Task: estimate the GGA-PBE result for NbSi (Fm-3m).
Answer: volume of the conventional unit cell 136.2 Å³ and number of atoms in the cell 8